Simulation summary

| compound | method | result |
|---|---|---|
| Sc2Te3(001) deposited on Pb2ZrTiO6(100) [perovskite (110)] | r2SCAN+rVV10 | shortest interfacial contact distance 1.91 angstrom |
| monoclinic MoO2(10-1) deposited on Bi2Te3(0001) | r2SCAN+rVV10 | shortest interfacial contact distance 3.28 angstrom |
| ZrTe3(001) deposited on NaCl(100) | r2SCAN+rVV10 | shortest interfacial contact distance 3.44 angstrom; interface dipole potential -0.0580 eV |
| LaCuO3(11-20) deposited on rhombohedral LaAlO3(10-14) | r2SCAN+rVV10 | shortest interfacial contact distance 1.89 angstrom; interface dipole potential 0.43 eV |
| NaCl(100) deposited on Si(100), coincidence cell 2 | r2SCAN+rVV10 | shortest interfacial contact distance 2.28 angstrom; interface dipole potential -1.33 eV |
| HfB12(111) deposited on Cu(111), coincidence cell 2 | r2SCAN+rVV10 | shortest interfacial contact distance 2.09 angstrom |
| Pm-3m TbMg(110) on Pnma GeSe(001) | r2SCAN+rVV10 | shortest interfacial contact distance 2.62 angstrom; interface dipole potential -1.17 eV |
| I4/mmm TaNi2(110) on P-3m1 TiS2(0001) | r2SCAN+rVV10 | shortest interfacial contact distance 2.28 angstrom; interface dipole potential -1.02 eV |
| VRh3(100) deposited on CaO(100) | r2SCAN+rVV10 | shortest interfacial contact distance 2.01 angstrom; interface dipole potential 3.52 eV |
| Pd2B(010) deposited on YF3(010), coincidence cell 2 | r2SCAN+rVV10 | shortest interfacial contact distance 2.45 angstrom; interface dipole potential 0.327 eV |
| PtCoO2(0001) deposited on RuSi(100) | r2SCAN+rVV10 | shortest interfacial contact distance 2.35 angstrom; interface dipole potential 0.705 eV |
| FeCo(110) deposited on Ca3SnO(110) | r2SCAN+rVV10 | shortest interfacial contact distance 2.52 angstrom; interface dipole potential 2.78 eV |